First-principles data

Within DFT (r2SCAN), YAg2Al5 in Immm is found to have an energy above the convex hull of 58 meV/atom, a cohesive energy E_c of 3.69 eV atom⁻¹, a N(E_F) of 0.27 per eV per atom, an unrenormalized Sommerfeld coefficient γ_0 of 5.12 mJ/(mol K²) and a density of 4.89 g/cm3.
MnIrS3 in R-3 was studied in DFT (r2SCAN), where its energy above the convex hull equals 106 meV/atom, its cohesive energy E_c equals 4.50 eV atom⁻¹, its N(E_F) equals 0.30 per eV per atom, its unrenormalized Sommerfeld coefficient γ_0 equals 3.55 mJ/(mol K²), its density equals 6.55 g/cm3 and its energy of formation including the spin-orbit interaction equals -0.657 eV atom⁻¹.
Within DFT (r2SCAN), Ag4AuZn5 in P4/mmm is found to have an energy above the convex hull of 24 meV/atom, a cohesive energy E_c of 2.30 eV atom⁻¹, a N(E_F) of 0.22 per eV per atom, an unrenormalized Sommerfeld coefficient γ_0 of 5.3 mJ/(mol K²), a density of 10.23 g/cm3 and an energy of formation including the spin-orbit interaction of -0.074 eV atom⁻¹.
CaSc4O6 in Cmcm was studied in DFT (r2SCAN), where its energy above the convex hull equals 50 meV/atom, its cohesive energy E_c equals 6.67 eV atom⁻¹, its N(E_F) equals 0.32 per eV per atom, its unrenormalized Sommerfeld coefficient γ_0 equals 8.2 mJ/(mol K²) and its density equals 4.11 g/cm3.
CsZn4Sb3 in P4/mmm was studied in r²SCAN+rVV10, where its energy above the convex hull equals 8 meV/atom, its cohesive energy E_c equals 2.21 eV atom⁻¹, its N(E_F) equals 0.13 per eV per atom, its unrenormalized Sommerfeld coefficient γ_0 equals 2.48 mJ/(mol K²), its density equals 5.79 g/cm3 and its energy of formation including the spin-orbit interaction equals -0.229 eV atom⁻¹.
V6WCr2 in P-1 was studied in DFT (r2SCAN), where its energy above the convex hull equals 41 meV/atom, its cohesive energy E_c equals 4.76 eV atom⁻¹, its N(E_F) equals 1.02 per eV per atom, its unrenormalized Sommerfeld coefficient γ_0 equals 21.60 mJ/(mol K²), its density equals 8.21 g/cm3 and its energy of formation including the spin-orbit interaction equals 0.018 eV atom⁻¹.
PtSbSe in P213 was studied in DFT (r2SCAN), where its energy above the convex hull equals 22 meV/atom, its cohesive energy E_c equals 4.06 eV atom⁻¹, its N(E_F) equals 0.44 per eV per atom, its unrenormalized Sommerfeld coefficient γ_0 equals 3.09 mJ/(mol K²), its density equals 10.08 g/cm3 and its energy of formation including the spin-orbit interaction equals -0.447 eV atom⁻¹.
Within DFT (r2SCAN), TbTi2Ga4 in I4/mmm is found to have an energy above the convex hull of 26 meV/atom, a N(E_F) of 0.51 per eV per atom, an unrenormalized Sommerfeld coefficient γ_0 of 8.47 mJ/(mol K²), a density of 7.15 g/cm3 and a total magnetic moment without the 4f contribution of 0.00 μB per formula unit.